First-principles data

Re6OsPt (space group P-6m2)
functional: time-dependent r2SCAN
position of the main maximum of −Im(1/ε) in TD-DFT: 29.4 eV